Computed values

[the Bethe-Salpeter equation (on r2SCAN's bands)] Rb₂Se₂O₅ (rubidium pyroselenite) (No. 20): BSE binding energy of the lowest singlet exciton = 1.097 eV, energy of the first bright exciton relative to the lowest singlet exciton = 0.000 meV, offset above S1 of the lowest singlet exciton that is not optically dark = 0.000 meV, first bright exciton's total oscillator strength = 1.26 per nm³, oscillator strength f of the lowest-energy bright exciton, maximized over light polarization = 3.8 per nm³, singlet–triplet energy gap ΔEST = 610.3 meV